Computed values

BaCa2As2 in P-3m1
functional: DFT (r2SCAN)
magnetic moment per formula unit: 0.00 μB

Zr₈W₁₆O₆₃Se in R3, #146
functional: DFT (r2SCAN)
magnetic moment per formula unit: 0.00 μB

MgTaCo₂ in Fm3̄m, #225
functional: hybrid DFT (HSE06)
remark: other calculations of this phase find no net moment
magnetic moment per formula unit: 1.29 μB

V3PdSb4 in Cmcm
functional: DFT (r2SCAN)
magnetic moment per formula unit: 0.00 μB

Rh₄SnV₃O₁₆ in Pmm2, #25
functional: DFT (r2SCAN)
remark: the magnetic order is undecided
magnetic moment per formula unit: 1.00 μB

AuCu3-type UPb₃
functional: DFT (r2SCAN)
remark: not the ground state
magnetic moment per formula unit: 2.84 μB

TaNbO₄ in P2₁, #4
functional: hybrid DFT (HSE06)
magnetic moment per formula unit: 0.00 μB

NaLiO in P4/nmm, #129
functional: vdW-DF3-opt2
magnetic moment per formula unit: 0.00 μB

double perovskite Ba₂MnWO₆
functional: DFT (PBEsol)
remark: not the ground state
magnetic moment per formula unit: 5.00 μB

Lu₂CoGe₂ in C2/m, #12
functional: DFT (PBE)
magnetic moment per formula unit: 0.00 μB

Cr₃SiP in P4̄2₁m, #113
functional: r2SCAN+rVV10
remark: doubtful; another spin order may be lower
magnetic moment per formula unit: 0.80 μB

Cs3AgMg2Br9 in P-3m1
functional: r2SCAN+rVV10
magnetic moment per formula unit: 1.00 μB

GaAsO₄ in I4̄, #82
functional: DFT (PBEsol)
magnetic moment per formula unit: 0.00 μB

SrCaLaCu₂ZnSi₃ in P6₃mc, #186
functional: DFT (r2SCAN)
magnetic moment per formula unit: 0.00 μB

EuZrF7 in P21
functional: DFT (r2SCAN)
magnetic moment per formula unit: 6.00 μB

NaMnSb2 in P4/nmm
functional: DFT (PBEsol)
magnetic moment per formula unit: 0.00 μB

La₃Co₂Ga₄ in C2/m, #12
functional: DFT (r2SCAN)
magnetic moment per formula unit: 0.00 μB

Ba₄CeMn₃(PO₄)₈ in C2/m, #12
functional: hybrid DFT (HSE06)
remark: the magnetic order is undecided
magnetic moment per formula unit: 3.00 μB

CrMnSe₂ in P3̄m1, #164
functional: DFT (r2SCAN)
remark: not the ground state
magnetic moment per formula unit: 8.25 μB

Al₉O₁₂(AsO₄) in P3, #143
functional: DFT (r2SCAN)
magnetic moment per formula unit: 0.00 μB

Sr₃LaCo₂H₁₂ in Pn3̄m, #224
functional: DFT (r2SCAN)
magnetic moment per formula unit: 0.00 μB

thortveitite-type Ca₂As₂O₇ in C2/m, #12
functional: DFT (r2SCAN)
magnetic moment per formula unit: 0.00 μB

PdVTe2 in Pmna
functional: r2SCAN+rVV10
magnetic moment per formula unit: 0.00 μB

CaLa2TiO6 in P21/c
functional: r2SCANh
magnetic moment per formula unit: 0.00 μB